| Crystal | Space group | Method | Result |
|---|---|---|---|
| AlBiGeSr2 | No. 11 | WC | unit cell volume (Z = 2) 307.7 Å³ |
| Ti4Fe | I4/m | PBEsol | unit cell volume (Z = 2) 148.4 Å³ |
| AcNbO6Zr | No. 14 | PBE0 | unit cell volume 524.9 Å³; number of atoms in the cell 36; volume per atom 14.58 Å³ |
| Mg2Ge3O8 | P4332 | HSEsol | unit cell volume 549.6 Å³; number of atoms in the cell 52 |